With CAM-B3LYP, we obtain for Li2ZnSi in F-43m a cell volume (Z = 4) of 215.9 Å³.
Calculations on Ge2Sb2Te5 (GST) in Cm, No. 8 with PBEsol yield a cell volume (18 atoms) of 538.4 Å³.
With PET-MAD-S 1.6+D3(BJ) (machine-learned potential), we obtain for F (fluorine) in C2/m, No. 12 a cell volume of 58.69 Å³ and a number of atoms in the cell of 4.
Calculations on MgZn3Se2Te2 in Cmm2, No. 35 with PET-OMAD-S (machine-learned potential) yield a cell volume of 418.8 Å³ and a number of formula units Z of 2.
With PBEsol, we obtain for CaMgSi (calcium magnesium silicide) in Pnma, No. 62 a cell volume of 267.4 Å³ and a number of atoms in the cell of 12.
With LDA, we obtain for Rb2KVF6 in Fm-3m a cell volume (40 atoms) of 645.7 Å³ and a volume per atom of 16.14 Å³.
With TM, we obtain for K2NbRuO6 in Fm-3m, No. 225 a cell volume (40 atoms) of 490.3 Å³.
With r2SCAN, we obtain for CaMg3Cd2Bi2Sb2 in P2/m a cell volume of 284.8 Å³ and a number of atoms in the cell of 10.